Simulation summary

At the r2SCAN level, Au₂MnAl in Fm3̄m, No. 225 shows a shear modulus of 26 GPa and a Young's modulus of 74 GPa. At the r²SCAN+U level, Cr₂WF₈ in P1̄, No. 2 shows a shear modulus of 21.7 GPa, a Young's modulus of 58.7 GPa, a Poisson ratio of 0.35, a density of 5.10 g/cm³, a hydrostatic bulk modulus of 55.4 GPa and a universal anisotropy index of 7.8.